DFT-PBEsol predicts that rhombohedral Ca2PBr (space group R-3m) has a long-wavelength refractive index (mean over directions) of 2.430. DFT-PBEsol predicts that GaAl2P2As (space group I-4m2) has a long-wavelength refractive index (mean over directions) of 3.093. DFT-PBEsol predicts that Al4AsP3 (space group P-4m2) has a long-wavelength refractive index (mean over directions) of 2.935.